r2SCAN+U, averaged at 300 K predicts that La2CuFeO6 [R-3] has a direction-averaged hole mass of 0.58 mₑ.
PBE+D3, averaged at 300 K gives Sb2Br3Cl3 [R3] a direction-averaged hole mass of 0.61 mₑ.